First-principles data

According to HSE06, ordered Ta2.5Nb0.5C2 (P4/m, No. 83) (remark: without LO-TO splitting) has a highest optical phonon frequency at Γ of 578 cm⁻¹.

According to r2SCAN, ordered ZnSnSb0.5P1.5 (P2221, No. 17) (remark: without LO-TO splitting) has a highest optical phonon frequency at Γ of 328 cm⁻¹.

At the PET-OMat-S (machine-learned potential) level, VFeRhPt (Pmmm, No. 47) (ε_[001] = -0.5%, uniaxial) (remark: without LO-TO splitting) shows a highest optical phonon frequency at Γ of 222 cm⁻¹.

At the PET-OMAD-S (machine-learned potential) level, AgHg2ScSe2S2 (P1, No. 1) (remark: without LO-TO splitting) shows a highest optical phonon frequency at Γ of 344 cm⁻¹.

According to HSE06, rutile VO2 (P42/mnm, No. 136) (5 GPa) (remark: without LO-TO splitting) has a highest optical phonon frequency at Γ of 842 cm⁻¹. When VO2 (low-temperature phase, P21/c) at ambient pressure is measured, the highest zone-centre phonon is 710 cm⁻¹ (infrared-active, E perpendicular to a_m, infrared spectroscopy).

At the r2SCAN level, epsilon-Cu3Sn (Cmcm, No. 63) (remark: without LO-TO splitting) shows a highest optical phonon frequency at Γ of 220 cm⁻¹.

At the PBEsol level, Li3VTe4 (P-43m, No. 215) (remark: without LO-TO splitting) shows a highest optical phonon frequency at Γ of 382 cm⁻¹.

At the HSE06 level, 1T-PdTe2 (ε_[11-20] = +1%, uniaxial) (remark: without LO-TO splitting) shows a highest optical phonon frequency at Γ of 187 cm⁻¹.

According to PBEsol, ScAl2N3 (Amm2, No. 38) (remark: without LO-TO splitting) has a highest optical phonon frequency at Γ of 827 cm⁻¹.

At the SevenNet-0 (machine-learned potential) level, Ag2ZnPbSe4 (I-4, No. 82) (in the Ag2ZnPbS4 lattice) (remark: without LO-TO splitting) shows a highest optical phonon frequency at Γ of 230 cm⁻¹.

At the SevenNet-l3i5 (machine-learned potential) level, Hf2Mn3Fe (R-3m, No. 166) (uniaxially strained by +2% along [0001], zero transverse strain) (remark: without LO-TO splitting) shows a highest optical phonon frequency at Γ of 264 cm⁻¹.

According to r2SCAN, HfZr2SiO8 (P-42m, No. 111) (remark: without LO-TO splitting) has a highest optical phonon frequency at Γ of 825 cm⁻¹.